formula; symmetry; method; permittivity at 633 nm (ε1); permittivity at 633 nm (ε2)
AuInGa4; C2/m, no. 12; r2SCAN meta-GGA; -35; 25
YMg2Au8; C2/m, no. 12; r2SCAN meta-GGA; -15; 20
Sr2Ag2Al; C2/m, no. 12; r2SCAN meta-GGA; -8.7; 12
Pu2C3-type yttrium sesquicarbide; -; r2SCAN meta-GGA; -9.3; 9.6
Zr2IrAs; P2_1/m, no. 11; r2SCAN meta-GGA; 8.5; 18
TaNb6In; Pm-3; r2SCAN meta-GGA; -5.2; 28
Ca2Au2ZnIn3; Cm, no. 8; r2SCAN meta-GGA; -2.9; 20
LaAg3; Cmcm, no. 63; r2SCAN meta-GGA; -8.7; 13
Sr2YIn3; Cmmm, no. 65; r2SCAN meta-GGA; -6.0; 22
Ag3Zn2Al2; P-1; r2SCAN meta-GGA; -21; 24
Sc5O7; C2/m, no. 12; r2SCAN meta-GGA; 1.5; 0.95
antiperovskite Sc3InN; -; r2SCAN meta-GGA; 2.3; 21
Hf2NiAs; P2_1/m, no. 11; r2SCAN meta-GGA; 3.7; 15
Sc3RuSi3; C2/m; r2SCAN meta-GGA; 6.2; 14
CsTaNiS3; P2_1/m, no. 11; r2SCAN meta-GGA; 7.4; 4.9
Sr2Ir3ZnSi4; P-4m2, no. 115; r2SCAN meta-GGA; -10; 11
MgCu5Zn2; P4/mmm, no. 123; r2SCAN meta-GGA; -14; 2.3
YbPdIn4; Cmcm; r2SCAN meta-GGA; -12; 27
HfPd7Ga2; I4/mmm, no. 139; r2SCAN meta-GGA; 3.1; 31
ordered MgIn1.75Al0.25; P-3m1, no. 164; r2SCAN meta-GGA; -37; 26
TiV2B2; P4/mbm, no. 127; r2SCAN meta-GGA; 5.0; 26
Ni4CuZn3; R-3m; r2SCAN meta-GGA; -8.9; 15
Y2Mn2C3; C2/m, no. 12; r2SCAN meta-GGA; 3.7; 18
Cs2Au2Cd3; C2/m, no. 12; r2SCAN meta-GGA; -8.1; 8.0